Calculated properties

r²SCAN+U, at the ground state's structure run on BaCaSiO4 (Pnma) finished: Eu²⁺ 5d level depth below the CBM (est.) = 0.25 eV